DFT results

| compound | space group | system | theory | remark | result |
|---|---|---|---|---|---|
| TiBa2Se3S | Immm | free holes | r2SCAN+SOC | The undoped crystal's own electrons and holes change the coefficient by 10 μV/K or more up to 10²⁰ per cm³ at 300 K, up to 10²⁰ at 600 K and up to 10²¹ at 900 K, and the second set's often at heavier doping and lower temperature too. Those values, of which some even have their sign reversed, hang on the gap, and on giving electrons and holes the same relaxation time. r2SCAN usually makes a gap too narrow. HSE06 gives these bands a gap of 0.36 eV | Seebeck coefficient at 300 K (doping 1e+18 per cm³) -48 μV/K; Seebeck coefficient at 300 K (doping 1e+20 per cm³) 134 μV/K; Seebeck coefficient at 300 K (doping 1e+21 per cm³) 56 μV/K |
| FeSc4Cl5 | P42/nnm | - | DFT-r2SCAN | - | mean Bader charge (Fe) -2.26 e; mean Bader charge (Sc) 1.55 e; mean Bader charge (Cl) -0.79 e |
| Al0.5N0.5 glass | - | Cl at the N position, site average at EF = Ev, μ values from the Cl2 and N2 molecules | DFT-HSE06 | this method failed its lab check in oxides; a learned potential made the glass; the carrier often lies away from the defect | formation energy (charge +1) 1.05 eV; formation energy (charge 0) 3.27 eV |
| RuSb4 | C2/c | - | r2SCAN+rVV10 | - | interband ε2 (3 eV) 24; interband ε2 (5 eV) 11 |
| Fe3MnTa2 | P63/mmc | - | DFT-r2SCAN | - | net magnetic moment 0.3 μB/atom |
| MnCaKCl6 | C2/c | - | r2SCAN+U+rVV10 | - | effective density of valence states at 300 K 3.9e+20 per cm³; distance to the next valence band of its spin 0.00 eV; distance to the valence top of the other spin 0.54 eV |
| SnCu5Si | P4/mmm | - | DFT-PBEsol | - | lowest optical phonon at the zone centre (negative if imaginary) 73.30 cm⁻¹ |
| SnMnIn | P4/nmm | - | DFT-PBEsol | - | formation energy 0.1 eV/atom |
| LaAg3P2S8 | C2/c | Cl on S's site, site 8f at 0.14 0.25 0.31 | DFT-HSE06 | further charges may be stable | transition level above valence band (+1/-1) 1.54 eV; transition level below conduction band (+1/-1) 1.49 eV |
| Mg2SSe | I-42d | (110) surface, 10.2 Å film | HISS | - | calculated smallest direct gap 4.350 eV |
| α-TiY2O5 | - | - | DFT-r2SCAN | - | mean longitudinal polar phonon 76 meV |
| Mg14NiMnO16 | Pmmm | at 600 K | r2SCAN+U | - | lattice thermal conductivity within one 100 nm grain (a) 8.4 W/(m K); lattice thermal conductivity within one 100 nm grain (b) 8.2 W/(m K); lattice thermal conductivity within one 100 nm grain (c) 7.4 W/(m K) |
| phenacite-type MoLi2O4 | - | - | DFT-r2SCAN | - | elastic constant (C15) -0.2 GPa |
| In4NSb2As | Pmm2 | - | DFT-HSE06 | - | formation energy 0.0 eV/atom |
| MoBa3O6 | C2/m | - | r2SCAN0 | - | onset of strong absorption (10 per μm) 5.095 eV; reflectance at 589 nm 13.42 %; refractive index at 589 nm 2.156; extinction coefficient at 589 nm 0.000; refractive index at 193 nm 1.737; extinction coefficient at 193 nm 1.640 |
| (0 0 1) TcAs4 surface | P-1 | - | DFT-r2SCAN | - | surface energy 0.7 J/m2 |
| Cu3La2Ge | Fmmm | - | DFT-r2SCAN | - | plasma frequency 2.84 eV; rms Fermi velocity 3.31 ×10⁵ m/s; resistivity times mean free path 22.7 ×10⁻¹⁶ Ω m²; lowest plasma frequency 2.43 eV; highest plasma frequency 3.30 eV; resistivity times mean free path along best axis 18.6 ×10⁻¹⁶ Ω m² |
| Ra3In2O6 | I4/mmm | - | DFT-r2SCAN | - | hole mass (in the ab plane) 0.82 m_e |
| ReBa2H7 | Cm | under biaxial strain of +1.6% in the (001) plane, other dimensions fixed | DFT-PBEsol | - | lowest optical phonon at the zone centre (negative if imaginary) -35.53 cm⁻¹; mean electronic relative permittivity 4.657; long-wavelength refractive index (mean over directions) 2.158 |
| MgCdGe2As4 | I-4 | at 3 GPa | DFT-HSE06 | - | lowest optical phonon at the zone centre (negative if imaginary) 54.03 cm⁻¹ |
| Fe3N2 | I4/mmm | spin-polarized, FM | DFT-PBEsol | - | density of states within about 0.4 eV of the Fermi level 0.940 states/eV per atom; spin polarisation near the Fermi level -34.40 %; largest spin moment on one atom 2.127 μB |
| La3C | R-3m | - | DFT-PBEsol | - | bulk modulus 29 GPa |
| Ru2CaP2 | I4/mmm | n-type conduction | r2SCAN+SOC | The undoped crystal's own electrons and holes change the coefficient by 10 μV/K or more up to 10²¹ per cm³ at 300 K, up to 10²¹ at 600 K and up to 10²¹ at 900 K, and the second set's often at heavier doping and lower temperature too. Those values hang on the overlap, and on giving electrons and holes the same relaxation time. r2SCAN can close a real gap. HSE06 gives these bands no gap | highest power factor over relaxation time (300 K) 0.021 ×10¹⁰ W/(m K² s); highest power factor over relaxation time (600 K) 0.081 ×10¹⁰ W/(m K² s); highest power factor over relaxation time (900 K) 0.12 ×10¹⁰ W/(m K² s) |
| Na2InF5 | Cmcm | - | r2SCAN shifted to the HSE06 gap | - | refractive index at long wavelengths 1.35; electronic permittivity 1.82; refractive index at 589 nm 1.36; birefringence at long wavelengths 0.018; birefringence at 589 nm 0.019; Abbe number 77 |